Compound; Space group; Functional; Result
Ti5CoGa4; P4/mmm; r2SCAN; "elastic constant (C11) 204 GPa; elastic constant (C12) 73.4 GPa; elastic constant (C13) 105 GPa; elastic constant (C33) 196 GPa; elastic constant (C44) 94.5 GPa; elastic constant (C66) 70.0 GPa"
corundum-type gallium sesquioxide; -; r2SCAN; "elastic constant (C11) 412 GPa; elastic constant (C12) 187 GPa; elastic constant (C13) 137 GPa; elastic constant (C33) 377 GPa; elastic constant (C44) 87.5 GPa; elastic constant (C14) 19.2 GPa"
AgCu(SeO₄)₂; P1̄; r2SCAN; "elastic constant (C44) 35.8 GPa; elastic constant (C55) 36.3 GPa; elastic constant (C66) 26.3 GPa; elastic constant (C14) 2.9 GPa; elastic constant (C15) 25.1 GPa; elastic constant (C16) 11.2 GPa"
chromium disulfide; R3m; r²SCAN+rVV10; "elastic constant (C11) 157 GPa; elastic constant (C12) 25.4 GPa; elastic constant (C13) 10.5 GPa; elastic constant (C33) 40.9 GPa; elastic constant (C44) 12.6 GPa; elastic constant (C14) 3.2 GPa"
Sc₄SbS₂; Cmcm; r2SCAN; "elastic constant (C44) 42.6 GPa; elastic constant (C55) 51.8 GPa; elastic constant (C66) 75.3 GPa"
C8H6N2O2; P-1; r²SCAN+rVV10; "elastic constant (C44) 15.6 GPa; elastic constant (C55) 5.5 GPa; elastic constant (C66) 7.0 GPa; elastic constant (C14) 3.3 GPa; elastic constant (C15) -1.4 GPa; elastic constant (C16) -1.2 GPa"
SrBe₂N₂; I4/mcm; r2SCAN; "elastic constant (C11) 286 GPa; elastic constant (C12) 163 GPa; elastic constant (C13) 29.3 GPa; elastic constant (C33) 135 GPa; elastic constant (C44) 47.5 GPa; elastic constant (C66) 171 GPa"
V₄Pt₂CN; P3̄m1; r2SCAN; "elastic constant (C11) 423 GPa; elastic constant (C12) 166 GPa; elastic constant (C13) 155 GPa; elastic constant (C33) 445 GPa; elastic constant (C44) 110 GPa"
Sr₂NiAgSn₄; Amm2; r2SCAN; "elastic constant (C44) 23.3 GPa; elastic constant (C55) 36.0 GPa; elastic constant (C66) 30.7 GPa"
ZnCr₂GeO₆; R3; r²SCAN+U; elastic constant (C15) -2.1 GPa
LaInTeO₆; P312; r2SCAN; "elastic constant (C11) 240 GPa; elastic constant (C12) 128 GPa; elastic constant (C13) 91.2 GPa; elastic constant (C33) 153 GPa; elastic constant (C44) 57.7 GPa; elastic constant (C15) -17.9 GPa"
La₂NiCuGe₄; Amm2; r2SCAN; "elastic constant (C44) 64.1 GPa; elastic constant (C55) 68.4 GPa; elastic constant (C66) 55.0 GPa"